Bi4Te3Se3 (Cm, monoclinic) was studied in r²SCAN + SOC (remark: The undoped crystal's own electrons and holes change the coefficient by 10 μV/K or more up to 10¹⁸ per cm³ at 300 K, up to 10¹⁹ at 600 K and up to 10²⁰ at 900 K, and the second set's often at heavier doping and lower temperature too. Those values, of which some even have their sign reversed, hang on the gap, and on giving electrons and holes the same relaxation time. r2SCAN usually makes a gap too narrow. HSE06 gives these bands a gap of 0.21 eV), where its σ_3/τ (undoped, 300 K) equals 0.017 ×10¹⁸ per Ω m s, its σ_3/τ (undoped, 600 K) equals 0.30 ×10¹⁸ per Ω m s and its σ_3/τ (undoped, 900 K) equals 0.95 ×10¹⁸ per Ω m s.

RbZn2In2F7 (R32) was studied in DFT (r2SCAN), where its valence-band separation E_v1 − E_v2 equals 2.64 eV.